Simulation summary

## Mn₃GeTe₄ [No. 121]
DFT-PBEsol results
remark: not the ground state
net magnetic moment: 13.71 μB per formula unit

## CoBe₅ [No. 216]
DFT-PBE results
total magnetic moment per formula unit: 0.00 μB